Computed values

LaZn$_{3}$As$_{3}$ (Ama2, orthorhombic) / r2SCAN / b-axis electron effective mass 0.37 m_e / electron effective mass m$_{e}$* along the c direction 0.57 m_e / electron effective mass along the a axis 0.75 m_e
ZrAsP (P4/nmm, tetragonal) / r2SCAN / As quadrupolar coupling constant C$_{Q}$ (absolute value) 39.2 MHz / highest zero-field quadrupole resonance frequency of the As nuclei 19.6 MHz / V$_{zz}$(P) -10.0 ×10²¹ V/m² / phosphorus electric field gradient (EFG) asymmetry parameter 0.00